First-principles data

At the r²SCAN+rVV10 level, SrTeS3 (P212121, No. 19) shows an energy above hull of 0.0 meV/atom, a cohesive energy of 3.77 eV/atom, a density of 4.14 g/cm³ and a formation energy with spin-orbit coupling of -1.028 eV/atom.
According to r²SCAN, YbCr4Al8 (I4/mmm, No. 139) has a field gradient Vzz (Cr) of -3.52 ×10²¹ V/m², a field gradient's asymmetry (Cr) of 0.36, a quadrupole coupling size (Cr) of 12.8 MHz and a highest NQR line (Cr) of 6.52 MHz.
According to r²SCAN, the (100) surface plane of Sr4Pd5Zn3 (Pm, No. 6) has a surface energy of 0.85 J/m².
At the r²SCAN+rVV10 level, amorphous Si87Al13 oxynitride with 61% N (remark: a learned potential made the glass) shows a harmonic heat capacity (500 K) of 0.965 J/(g K) and a harmonic heat capacity (600 K) of 1.03 J/(g K).
At the r²SCAN+U level, CaPbMn2F8 (Cmmm, No. 65) shows a computed least direct gap of 4.28 eV and a computed band gap with spin-orbit coupling of 3.82 eV.
At the r²SCAN+rVV10 level, Cs2MgSe2 (Ibam, No. 72) shows a nearest neighbours (Mg–Se) of 2.59 Å and a nearest neighbours (Cs–Se) of 3.62 Å.
According to r²SCAN, YGa3Ge (C2/m, No. 12) has a formation energy of -0.44 eV per atom.
At the HSE level, La3Al15Ti5O37 (Cc, No. 9) shows a computed band gap of 3.20 eV.
According to r²SCAN, WCo2Pt (Fm-3m) has a volume of 13.2 Å³ per atom.
According to r²SCAN, tetragonal BaNi2P4 has a permittivity at 633 nm (ε1) of 4.9 and a permittivity at 633 nm (ε2) of 13.
According to r²SCAN, La6CoRuSn2 (I4/mmm, No. 139) has a mean interband ε2 from 800 to 2500 nm of 26.
At the r²SCAN level, Ca2Pt2Ge (C2/c, No. 15) shows a rms displacement along one axis at 0 K (Ca) of 0.052 Å, a rms displacement along one axis at 0 K (Pt) of 0.033 Å and a rms displacement along one axis at 0 K (Ge) of 0.042 Å.